ScZn2Ge2 in Cmcm by r²SCAN → conventional cell volume (Z = 4) 330.4 Å³, volume per atom 16.52 Å³